First-principles data

formula & symmetry & system & theory & remark & result \\
\hline
arsenic triselenide (As$_2$Se$_3$) & No. 2 & F$_{\mathrm{Se}}$, atomic position 2i: 0.32, 0.78, 0.89 & HSE06 & - & ε(1+/1-) − E$_v$ 0.83 eV; E$_c$ − ε(1+/1-) 1.08 eV \\
FeNi$_2$GeO$_6$ & No. 1 & - & r2SCAN+U & - & C44 91.0 GPa; C55 82.9 GPa; C66 107 GPa; C14 -2.2 GPa; C15 6.7 GPa; C16 8.1 GPa \\
Ge2BiNbO6 & R3 & on the lattice of Sn2BiNbO6 & HSE06 & - & CBM effective mass 3.30 mₑ \\
NiSr$_4$Sb$_3$O$_{12}$ & No. 229 & - & r2SCAN+U & - & L* 31; CIELAB a* (+ red, − green) 1; yellowness (b*) -4; CIELAB chroma 4 \\
BiTeS & No. 12 & [010] axis strained by +3.6%, remaining dimensions unchanged & LDA & doubtful & total energy per atom referenced to zero strain 6.881 meV atom⁻¹ \\
RhGa3 & P42/mnm & - & r²SCAN & - & absorption cross section per particle volume (C$_{abs}$/V) for a small sphere immersed in water, 400 to 700 nm 9.3 μm²/μm³; absorption cross section per particle volume (C$_{abs}$/V) for a small sphere immersed in water, 700 to 1350 nm 4.6 μm²/μm³ \\
GaZnPdSr & No. 160 & - & r²SCAN & - & Ga 4p PDOS per atom integrated over occupied states 3.0; gallium 4p band centre (filled states only, Fermi level at zero) -2.11 eV \\
β-zirconium nitride iodide & - & - & r2SCAN+rVV10 & - & modulus of rigidity 26 GPa; Young modulus 68 GPa \\